Calculated properties

SrCu₂P₄ [I4/mmm, no. 139]; DFT (r2SCAN); energy above hull: 85 meV/atom; cohesive energy: 3.76 eV/atom; states at Fermi level: 0.25 per eV per atom; unenhanced Sommerfeld coefficient: 4.20 mJ/(mol K²); density: 4.36 g/cm³
Ni₅Ag [P4/mmm, no. 123], lattice fixed to that of Pd₅Ag; PBEsol+DMFT (remark: doubtful: a control may not isolate what it is meant to, or may not be quite as described); electronic heat capacity coefficient γ: 245.58 mJ/(mol K²)
SnP2O6 [Cc]; DFT (r2SCAN); vibrational entropy (50 K): 26.1 J/(mol K); vibrational entropy (100 K): 62.1 J/(mol K); vibrational entropy (200 K): 126.0 J/(mol K); vibrational entropy (298 K): 178.2 J/(mol K); vibrational entropy (600 K): 297.0 J/(mol K); vibrational entropy (1000 K): 400.5 J/(mol K)
ZrWTiN2 [Cc]; PBEsol+DMFT; electronic heat capacity coefficient γ: 2.725 mJ/(mol K²)
MoCo₃ [P6̄m2, no. 187]; PBEsol+DMFT; electronic heat capacity coefficient γ: 35.700 mJ/(mol K²)
Ta₅VAu₂ [P4̄m2, no. 115]; PBEsol+DMFT; electronic heat capacity coefficient γ: 61.856 mJ/(mol K²)
ScNiAs [F4̄3m, no. 216]; DFT (r2SCAN); lowest optical phonon at the zone centre (negative if imaginary): 208.5 cm⁻¹; mean linear thermal expansion coefficient at 300 K: 10.12 10⁻⁶/K; mean Grüneisen parameter at 300 K: 1.639; heat capacity at constant pressure at 300 K: 69.93 J/(mol K); entropy at 298.15 K: 83.82 J/(mol K)
amorphous Cu₇₀Zr₁₈Si₁₂; DFT (r2SCAN) (remark: a learned potential made the glass); vibrational entropy at 300 K: 4.04 k_B per atom; zero-point energy: 32.1 meV/atom
Fe₂B [I4/mcm, no. 140], pressure: 3 GPa; PBEsol+DMFT; electronic heat capacity coefficient γ: 34.74 mJ/(mol K²) [experiment: Fe2B (I4/mcm) at ambient pressure: Sommerfeld coefficient = 10.641 mJ/(mol K²)]
Y₃IrPd₂ [Cmmm, no. 65]; DFT (r2SCAN); energy above hull: 18 meV/atom; cohesive energy: 5.52 eV/atom; states at Fermi level: 0.51 per eV per atom; unenhanced Sommerfeld coefficient: 7.20 mJ/(mol K²); density: 8.90 g/cm³; formation energy with spin-orbit coupling: -0.894 eV/atom
Ni₃Au [C2/m, no. 12]; PBEsol+DMFT; electronic heat capacity coefficient γ: 85.00 mJ/(mol K²)
Cs₂Zr₉Ru₁₂Al₅Sb₂ [P4̄m2, no. 115], element: Cs; r²SCAN, harmonic, at constant volume; harmonic heat capacity at 298 K by r2SCAN: 702 J/(mol K)